DFT results

With a fit to the RPA's screening (on r²SCAN's bands), we obtain for LiSrP (P6₃/mmc, hexagonal) a reciprocal screening length of 1.19 Å⁻¹. With r²SCAN+rVV10, we obtain for ZnInAlTeSe₃ (P1, triclinic) (evaluated at temperature T = 600 K) a 50% quantile of the κ_L-weighted phonon frequency distribution of 34 cm^-1 and a 90% quantile of the κ_L-weighted phonon frequency distribution of 69 cm^-1. With HSE06, we obtain for Gd₃AlCrS₇ (P1, triclinic) a calculated bandgap of 1.85 eV. With PET-OMAD-S (machine-learned potential), we obtain for Nb3TiC2Sn2 (P3m1) a formation energy from the elements of -0.61 eV atom⁻¹. With r2SCAN, we obtain for K₂NiRh₂Se₆ (C2/m, monoclinic) a mean atomic volume of 24.2 Å3/atom. Calculations on Al(111)/YF₃(010) with r²SCAN+rVV10 (remark: this method failed a lab check: a work of adhesion's change between two substrates) yield a work of separation of 0.27 J/m2, a W_ad (capped at 2γ_metal) of 0.27 J/m2 and a contact angle of 138 °. With r2SCAN, we obtain for Ta₄CuGe (P4/mcc, tetragonal) a Ge 4p PDOS per atom integrated over occupied states of 3.0 and a barycentre of the filled part of the Ge 4p band referenced to the Fermi energy of -4.36 eV. With r2SCAN, we obtain for Cu4SiP8 (I41/a) a stiffness coefficient c16 of -5.4 GPa. Calculations on Sr₂ZnTiS₅ (Cmc2₁, orthorhombic) with r2SCAN (remark: has imaginary modes) yield a maximum imaginary frequency in the phonon spectrum (given as negative) of -140 cm^-1, an upper limit of the phonon spectrum of 385 cm^-1 and a frequency of the uppermost LO branch as q → 0 of 383 cm^-1. Calculations on a disordered solid solution of AgGa₀.₂₃₃Rh₀.₇₆₇O₂ (R3̄m, rhombohedral) with r2SCAN yield an avg. NN spacing (Ga–O) of 2.00 angstrom and an avg. NN spacing (Rh–O) of 2.04 angstrom. With r2SCAN, we obtain for Sc4W2Si3C3 (C2/c) a C 2p PDOS per atom integrated over occupied states of 3.3 and a barycentre of the filled part of the C 2p band referenced to the Fermi energy of -3.72 eV. With r²SCAN+U, we obtain for RbLiCu₂(SO₄)₂(OH)·H₂O (Cm, monoclinic) a net magnetic moment μ of 0.05 μB per atom. Calculations on n-type carriers in Sr₅As₂P₆ (C2/m, monoclinic) with HSE06+SOC yield a thermoelectric power at 300 K and a carrier density of 1e+18 cm⁻³ of -449 μV K⁻¹, a thermoelectric power at 300 K and a carrier density of 1e+19 cm⁻³ of -270 μV K⁻¹, a thermoelectric power at 300 K and a carrier density of 1e+20 cm⁻³ of -161 μV K⁻¹ and a thermoelectric power at 300 K and a carrier density of 1e+21 cm⁻³ of -50 μV K⁻¹. Calculations on K₆NpO₆ (R3̄, rhombohedral) with r2SCAN yield a modulus of the Np atomic spin moment with SO coupling of 0.98 μB and a total spin magnetization with SOC of 0.95 μB per formula unit. With r²SCAN+SOC, we obtain for hole carriers in δ-magnesium tetrahydridoborate a thermoelectric power at 300 K and a carrier density of 1e+18 cm⁻³ of 738 μV K⁻¹, a thermoelectric power at 300 K and a carrier density of 1e+19 cm⁻³ of 541 μV K⁻¹, a thermoelectric power at 300 K and a carrier density of 1e+20 cm⁻³ of 350 μV K⁻¹ and a thermoelectric power at 300 K and a carrier density of 1e+21 cm⁻³ of 188 μV K⁻¹. Calculations on BaAg6F12 (R-3m) with HSE06 yield an optical dielectric constant of 13.8, a real part of the refractive index of 3.72, a birefringence of 2.816, a reflectivity below the band gap of 0.332 and a clamped-ion polarisability of 53.6 Å³ per formula unit.